Task: estimate the r²SCAN+U result for ZnNiP₂O₇ in P1̄, #2 (at 300 K).
Answer: frequency below which heat is carried in 100 nm grains (50%) 76 cm-1 and frequency below which heat is carried in 100 nm grains (90%) 236 cm-1

Q: What does r2SCAN give for gittinsite (CaZrSi₂O₇) (at 600 K)?
A: The frequency below which heat is carried in 100 nm grains (50%) is 132 cm-1 and the frequency below which heat is carried in 100 nm grains (90%) is 510 cm-1.